Computed values

| Crystal | Symmetry | Functional | Remark | Result |
|---|---|---|---|---|
| CaHf4Zn5 | No. 123 | DFT (PBEsol) | - | volume of the conventional unit cell 182.4 Å³; number of atoms in the cell 10; volume per atom 18.24 Å³ |
| Ag3Au4 | No. 139 | PET-OMat-S (machine-learned potential) | - | volume of the conventional unit cell (14 atoms) 250.0 Å³ |
| GeMnP2 | No. 122 | DFT (LDA) | - | volume of the conventional unit cell 279.2 Å³; number of formula units Z 4 |
| Cd5HgS6 | P31m | PET-OMat-S (machine-learned potential) | - | volume of the conventional unit cell (Z = 1) 315.7 Å³ |
| H2Hg | No. 136 | DFT (r2SCAN) | - | volume of the conventional unit cell 97.13 Å³; number of atoms in the cell 6 |
| CoFe2Mn | No. 47 | DFT (PBE) | - | volume of the conventional unit cell (4 atoms) 45.61 Å³; volume per atom 11.40 Å³ |
| Al2As3Ga2Sb | No. 42 | GFN1-xTB (tight binding) | - | volume of the conventional unit cell 763.7 Å³; number of atoms in the cell 32 |
| As16CoSb16Sn16Zn15 | No. 1 | r²SCAN+rVV10 | - | volume of the conventional unit cell (Z = 1) 1778 Å³ |
| RbSe2Y | No. 166 | SevenNet-l3i5 (machine-learned potential) | - | volume of the conventional unit cell (hexagonal axes, 12 atoms) 376.5 Å³; volume per atom 31.37 Å³ |
| Co4MgPr | No. 216 | DFT (r2SCAN) | - | volume of the conventional unit cell (Z = 4) 362.9 Å³ |
| Cd4Se2Sn3Te5 | No. 160 | DFT (PBEsol) | - | volume of the conventional unit cell (hexagonal axes) 1146 Å³; number of formula units Z 3; volume per atom 27.28 Å³ |
| Co4TiZn | No. 216 | DFT (r2SCAN) | - | volume of the conventional unit cell (24 atoms) 293.3 Å³ |
| N2PdRa | No. 10 | DFT (r2SCAN) | - | volume of the conventional unit cell (4 atoms) 85.36 Å³; volume per atom 21.34 Å³ |
| Cs2Po2Pt | No. 71 | r²SCAN+rVV10 | - | volume of the conventional unit cell 398.6 Å³; number of atoms in the cell 10; volume per atom 39.86 Å³ |
| BaCoCuF7 | No. 5 | PBE+U | - | volume of the conventional unit cell (40 atoms) 552.4 Å³ |
| Bi2Cs3Rb3 | No. 156 | r²SCAN+rVV10 | - | volume of the conventional unit cell 424.7 Å³; number of formula units Z 1 |
| Sn5Pb3O8 | P4mm | rVV10 | - | volume of the conventional unit cell (16 atoms) 312.8 Å³; volume per atom 19.55 Å³ |
| Al2SnTe | No. 122 | DFT (r2SCAN) | - | volume of the conventional unit cell (Z = 4) 484.7 Å³ |
| Mg16N24Sb7Tc | No. 6 | HSEsol | - | volume of the conventional unit cell (Z = 1) 629.8 Å³ |
| TiZr3O8 | I-42m | DFT (r2SCAN) | - | volume of the conventional unit cell 265.9 Å³; number of formula units Z 2 |
| Cl7Cr2K3 | No. 139 | r²SCAN+U+rVV10 | - | volume of the conventional unit cell (24 atoms) 605.5 Å³ |
| NiPt5 | No. 6 | hybrid DFT (HSE06) | doubtful | volume of the conventional unit cell (Z = 1) 89.73 Å³ |
| zinc-blende CdSe | F-43m | DFT (PBEsol) | - | volume of the conventional unit cell 224.9 Å³; number of formula units Z 4; volume per atom 28.12 Å³ |
| CuSn | No. 166 | vdW-DF-cx | - | volume of the conventional unit cell (hexagonal axes, 6 atoms) 110.5 Å³ |